First-principles data

Crystal; Symmetry; System; Method; Adsorption energy of intact H2 (r²SCAN) [eV]
LiNiAu6; Pmmm; (1 0 1) surface; r2SCAN; -0.33
CsCl-type ZrZn; -; (1 0 0) surface; r2SCAN; -0.51